Computed values

* monoclinic Mo<sub>2</sub>ZrO<sub>8</sub> (C2/m), hydrogen interstitial, under the most favorable growth conditions for the defect: r2SCAN+rVV10 with HSE06 band edges (remark: further charges may be stable) formation energy with Fermi level in mid gap -0.33 eV